Computed values

CaIn2Bi2 in I4/mmm / r²SCAN+rVV10 / ε2^inter(0.5 eV): 24 / ε2^inter(0.75 eV): 26 / ε2^inter(1 eV): 26 / ε2^inter(1.25 eV): 26 / ε2^inter(1.5 eV): 37 / ε2^inter(2 eV): 17
LaRu2CP in Cmcm / r2SCAN meta-GGA / ε2^inter(3 eV): 15 / ε2^inter(5 eV): 8.1
CaSbTe2 in P4/mmm, tetragonal / r²SCAN+rVV10 / ε2^inter(3 eV): 3.4 / ε2^inter(5 eV): 8.3
PdSbAs in P213, cubic / r2SCAN meta-GGA / ε2^inter(3 eV): 25 / ε2^inter(5 eV): 6.6
Rh3AgZn4 in P4/mmm, tetragonal / r2SCAN meta-GGA / ε2^inter(3 eV): 8.9 / ε2^inter(5 eV): 8.7
La2RhGe3 in P6/mmm / r2SCAN meta-GGA / ε2^inter(0.5 eV): 39 / ε2^inter(0.75 eV): 27 / ε2^inter(1 eV): 17 / ε2^inter(1.25 eV): 15 / ε2^inter(1.5 eV): 22 / ε2^inter(2 eV): 19
full-Heusler Ni2MnSn / r2SCAN meta-GGA / ε2^inter(3 eV): 13 / ε2^inter(5 eV): 6.7
CaLaAl2 in Amm2, orthorhombic / r2SCAN meta-GGA / ε2^inter(0.5 eV): 40 / ε2^inter(0.75 eV): 29 / ε2^inter(1 eV): 26 / ε2^inter(1.25 eV): 27 / ε2^inter(1.5 eV): 22 / ε2^inter(2 eV): 15